crystal & space group & method & remark & formation energy [eV/atom] & measured \\
\hline
RuO2 & P42/mnm & r2SCAN+D3 & - & -1.20 & formation enthalpy -305 kJ/mol, or -1.054 eV/atom (tetragonal, 298 K) \\
Ag$_{2}$CdGeTe$_{2}$Se$_{2}$ & C2, #5 & r2SCAN+rVV10 & - & -0.25 & - \\
LiTiNO & Pmmn & RPA@r2SCAN & doubtful: it includes the strain energy of another functional's geometry & -2.13 & - \\
rock-salt NaBr & - & rev-vdW-DF2 & - & -1.62 & formation enthalpy -86 kcal/mol (298 K) \\
Tl(IO$_{3}$)$_{3}$ & R$\bar{3}$, #148 & r2SCAN+rVV10 & - & -0.44 & - \\
Sr$_{2}$GdRuO$_{6}$ & P2$_{1}$/c, #14 & r2SCAN & - & -2.70 & - \\
Cs$_{2}$SrMnI$_{2}$Br$_{4}$ & I4/mmm, #139 & HSE06 & - & -1.81 & - \\
elpasolite Rb$_{2}$NaScF$_{6}$ & - & r2SCAN & - & -3.59 & - \\
Pd9CuIn2 & P4/mmm & r2SCAN & - & -0.33 & - \\
Ti$_{4}$AlSb & C2/m, #12 & r2SCAN & - & -0.38 & - \\
Cs$_{3}$Pm$_{2}$AcTe$_{6}$ & C2/m, #12 & r2SCAN+rVV10 & - & -1.71 & - \\
K$_{5}$As$_{4}$ & C2/m, #12 & r2SCAN+rVV10 & - & -0.59 & formation enthalpy -452.7 kJ/mol, or -0.5213 eV/atom (298 K) \\
ordered Cd$_{0.2}$Mg$_{0.6}$Zn$_{0.2}$S$_{0.4}$Te$_{0.6}$ & Cm, #8 & SOGGA & - & -0.71 & - \\
FeMn & Pm$\bar{3}$m, #221 & BEEF-vdW & - & 0.11 & - \\
Ba$_{3}$Sc$_{4}$O$_{9}$ & R$\bar{3}$, #148 & r2SCAN+rVV10 & - & -3.60 & - \\
ordered ScAs$_{0.5}$P$_{0.5}$ & P4/mmm, #123 & r2SCAN & - & -1.63 & - \\
W$_{2}$AlB$_{2}$ & P4/mbm, #127 & r2SCAN & - & -0.34 & - \\
TlBaVS$_{4}$ & P2$_{1}$/m, #11 & r2SCAN+rVV10 & - & -1.34 & - \\
Sr$_{3}$BeN$_{2}$O & P4/mmm, #123 & rSCAN & - & -1.58 & - \\
PrGeO & R$\bar{3}$m, #166 & r2SCAN & - & -2.23 & - \\
CrNiRh$_{2}$ & P4/mmm, #123 & r2SCAN & - & -0.09 & - \\
C$_{16}$H$_{13}$BrO$_{2}$ & Cc, #9 & r2SCAN+rVV10 & - & -0.08 & - \\
Y$_{2}$PtSi$_{2}$ & P4/mbm, #127 & r2SCAN & - & -1.08 & - \\
YPdMn & Pmma, #51 & r2SCAN & not the ground state; doubtful: a missing or small moment may come from starting with too little spin, or none & -0.09 & - \\